crystal; symmetry; system; functional; remark; result
YAu2Ga2; I4/mmm; neutral gold self-interstitial (Au_i), calculated in a cell of 25 atoms; DFT (LDA); -; density of states within about 0.4 eV of the Fermi level 0.389 states/eV per atom
Ba2MnB6O12; R-3; -; r²SCAN+U; -; "rms displacement along one axis at 298 K (Ba) 0.095 Å; rms displacement along one axis at 298 K (Mn) 0.091 Å; rms displacement along one axis at 298 K (B) 0.093 Å; rms displacement along one axis at 298 K (O) 0.109 Å"
Sn0.257Ba0.743Te; Fm-3m; random alloy; r²SCAN+rVV10; -; "mixing energy 45.3 meV/atom; interaction parameter 0.474 eV per shared site; density 5.31 g/cm³; volume above Vegard's law 1.8 %"
LaPt10Bi; Pmmm; -; DFT (r2SCAN); -; "mean Bader charge (La) 1.81 e; mean Bader charge (Pt) -0.29 e; mean Bader charge (Bi) 1.13 e"
C15H16N2OS; P21; -; r²SCAN+rVV10; -; "electron density of states mass 6.7 m_e; effective density of conduction states at 300 K 4.4e+20 per cm³; distance to the next conduction band 0.00 eV; hole mass 23 m_e; hole density of states mass 18 m_e; effective density of valence states at 300 K 1.8e+21 per cm³"
PtBi3; Im-3; -; r²SCAN+rVV10; -; volume 29.9 Å³ per atom
Fm-3m AgBr(100) on I4/mcm Ba3TiS5(001); -; -; r²SCAN+rVV10 with HSE06 band edges; -; "valence offset (film less substrate) -0.369 eV; conduction offset (film less substrate) -0.629 eV"
SiSe; Pnma; -; r²SCAN+rVV10; -; "density 4.03 g/cm³; energy above competing phases 405 meV/atom; cohesive energy 3.73 eV/atom"
AgAu4; C2/m; -; DFT (r2SCAN); -; "field gradient Vzz (Ag) 2.58 ×10²¹ V/m²; field gradient's asymmetry (Ag) 0.11"
Nd3WO6(BO3); P63; T = 600 K; DFT (r2SCAN); -; "frequency below which heat is carried (50%) 47 cm-1; frequency below which heat is carried (90%) 174 cm-1"
Ca2Pt4Ge3P; P-4m2; -; DFT (r2SCAN); -; "colour CIELAB (L*) 79; colour CIELAB (a*) 1; colour CIELAB (b*) 12; colour CIELAB (C*) 12"
Nd2B8O15; P2/c; -; DFT (r2SCAN); -; "hole mass (along c) 1.8 m_e; hole mass (along b) 8.2 m_e"
cuprorivaite (CaCuSi4O10); -; T = 300 K; DFT (r2SCAN); -; cubic forces at classical thermal displacements percent of harmonic 13
ordered AlSb0.5As0.5; P-4m2; manganese dopant on an aluminum site (MnAl); hybrid DFT (HSE06); further charges may be stable; "transition level above valence band (0/-1) 0.52 eV; transition level below conduction band (0/-1) 0.86 eV"
ZrCoNiGa; F-43m; -; DFT (r2SCAN); -; "electrons per atom (filled shells, Ga 4s) 1.2; band centre from the Fermi level (filled shells, Ga 4s) -7.50 eV; electrons per atom (filled shells, Ga 4p) 2.7; band centre from the Fermi level (filled shells, Ga 4p) -3.34 eV"
Ba4SnP; P4/mmm; -; DFT (r2SCAN); -; "magnetisation 0.041 T; spin polarisation at Fermi level 21 %"
Re2P; Pnma; -; DFT (r2SCAN); -; "permittivity at 633 nm (ε1) 19; permittivity at 633 nm (ε2) 25"
Li4CuOsO6; C2; -; r²SCAN+U; -; volume 9.0 Å³ per atom
MnAu2Ga; Fm-3m; +2.4% axial strain along [110] at fixed cross-section; DFT (PBEsol); -; "density of states within about 0.2 eV of the Fermi level 0.415 states/eV per atom; mean Fermi velocity 7.796 10⁵ m/s; spin polarisation near the Fermi level -19.75 %; largest spin moment on one atom 3.895 μB; uniaxial stress, positive in tension 3.962 GPa"
RuPS; P21/c; -; HSE06 + SOC; -; "undoped conductivity over relaxation time (600 K) 6.1e-05 ×10¹⁸ per Ω m s; undoped conductivity over relaxation time (900 K) 0.0063 ×10¹⁸ per Ω m s"
LaRhAu; P21/c; -; DFT (r2SCAN); -; resistivity times mean free path along worst axis 40.4 ×10⁻¹⁶ Ω m²
Er3O2F5; Pnma; -; DFT (r2SCAN); -; "field gradient Vzz (O) -0.79 ×10²¹ V/m²; field gradient's asymmetry (O) 0.62; quadrupole coupling size (O) 0.489 MHz; highest NQR line (O) 0.138 MHz"
Ag3InGa2O6; C2/m; -; DFT (PBEsol); -; bulk modulus 143 GPa
NiPd14Te; Amm2; -; DFT (r2SCAN); -; "mean Bader basin volume (Ni) 11.4 Å³; mean Bader basin volume (Pd) 15.2 Å³; mean Bader basin volume (Te) 17.5 Å³"
ordered In0.125Ga0.875N; Cm; T = 300 K; DFT (r2SCAN); -; "lattice thermal conductivity 95 W/(m K); isotopically pure lattice thermal conductivity 110 W/(m K); lattice thermal conductivity in 100 nm grains 26 W/(m K); lattice thermal diffusivity 38 mm²/s; isochoric heat capacity 2.50 MJ/(m³ K); heat capacity weighted anharmonic linewidth percent of frequency 0.22"
CrB(010) [Cmcm] on Gd3BiO3(100) [C2/m]; -; -; r²SCAN+rVV10; this method failed a lab check: work of separation; work of separation 2.22 J/m²
δ-AuSn(10-10) surface; -; -; the study of adsorption in HSE06 (starting from r²SCAN's structures); -; adsorption energy of H by HSE06 0.13 eV
ordered BiSb1.5P1.5; P-1; -; r²SCAN+rVV10; -; volume 28.6 Å³ per atom
LaFeNi2; P63/mmc; -; DFT (r2SCAN); -; "interband ε2 (3 eV) 15; interband ε2 (5 eV) 5.8"
CeCoC2; Cc; -; DFT (r2SCAN); metallic, and in good metals electrons carry most of the heat; "bulk over shear modulus 1.83; longitudinal sound speed 6.00 km/s; transverse sound speed 3.37 km/s; mean sound speed 3.75 km/s; Debye temperature 478 K; minimum lattice thermal conductivity 1.3 W/(m K)"
Ag2CuSnS4; Fmm2; -; DFT (LDA); -; computed band gap 0.00 eV
CsLiPdF6; P312; -; DFT (r2SCAN); -; mean electron mass 14.00 electron masses